r²SCAN gives BaZnSn4 (Cmcm) a total DOS at the Fermi energy calculated with SOC of 0.39 per eV per atom.
r²SCAN predicts that BaRh2Sb2 (I4/mmm) has a formation energy from the elements of -0.77 eV per atom.
r²SCAN gives Ni5GaAl4 (P4/mmm) (remark: metallic, and in good metals electrons carry most of the heat) a Pugh's ratio B/G of 2.29, a longitudinal sound velocity vL of 6.51 km s⁻¹, a shear wave velocity of 3.42 km s⁻¹, a Debye sound velocity vD of 3.82 km s⁻¹, a Debye temp. of 500 K and a theoretical minimum κL of 1.4 W m-1 K-1.
r²SCAN predicts that Mg4NiAu2 (R-3m) has an ε″ (interband, 3 eV) of 10 and an ε″ (interband, 5 eV) of 4.2.
r²SCAN+U gives RbTi4O8 (Cm) an effective mass of holes in the b direction of 5.6 m_0, a m* of holes at 2° from the normal to (001) of 8.4 m_0 and a mh* (2° from a) of 41 m_0.
r²SCAN+rVV10 predicts that Tl3TbBi2Te6 (C2/m) has a Tb–Te nearest-neighbor distance of 3.10 Å, a Bi–Te nearest-neighbor distance of 3.14 Å and a Tl–Te nearest-neighbor distance of 3.39 Å.
r²SCAN predicts that BaHCl (P4/nmm) (at 300 K) has a lattice contribution to the thermal conductivity of 3.6 W m-1 K-1, an isotopically pure κph of 3.6 W m-1 K-1, a lattice thermal conductivity κL for 100 nm grains of 2.7 W m-1 K-1, a lattice thermal diffusivity αL of 2.7 mm²/s, a CV/V of 1.35 MJ/(m³ K) and an anharmonic linewidth/frequency (heat-capacity-weighted, %) of 2.5.
r²SCAN predicts that Zr6Ir5Pd (P2/m) has a worst-axis ρ0λ of 15.0 ×10⁻¹⁶ Ω m².
r²SCAN+rVV10 gives TiC(100)/BaAg2(121) a work per unit area to separate the interface into two free surfaces of 1.36 J/m2, a shortest interfacial contact distance of 2.24 Å and a contact potential difference (CPD) of 1.96 eV.
r²SCAN+rVV10 with HSE06 band edges gives C substituting for O in BiCuO2 (P2_1/m) (Wyckoff position 2e (0.8, 0.25, 0.92), at the chemical potential limit most favorable to the defect) a formation energy at the VBM for charge state -2 of 9.02 eV.
r²SCAN gives ScTiCoRu (F-43m) a real permittivity ε′ at 633 nm of 12 and an imaginary part of the relative permittivity at 633 nm of 23.
r²SCAN gives YAgSnSe3 (Cmcm) an effective mass of holes in the b direction of 0.56 m_0, a mh* along a of 0.92 m_0 and a hole effective mass along the c axis of 4.2 m_0.
r²SCAN+rVV10 predicts that PtSnSe4 (C2/m) has a Vzz(Sn) of -3.98 ×10²¹ V/m² and a ηQ(Sn) of 0.75.
HSEsol predicts that BaCd18Zn17Se36 (I-42m) has a D_calc of 5.54 g cm⁻³ and an energy above the lowest-energy combination of other phases of 32 meV/atom.
r²SCAN with the gap of HSE06, with independent particles predicts that In3GaO6 (Ia-3) has an optical constant k of the film at 365 nm of 0.02 and a thin-film refractive index (n) at λ = 365 nm of 2.22.
r²SCAN predicts that the (11-20) surface of VCr2MnAl (R3m) has a surface energy σ of 2.28 J/m2.